Simulation summary

ZnBeSe2 (I-42d); the RPA on a second structure type (on r²SCAN's orbitals); ΔE_RPA (α-NaFeO₂ type − this phase) 466 meV per atom; unsigned energy difference vs. the polymorph isostructural with α-NaFeO₂ (RPA) 466 meV per atom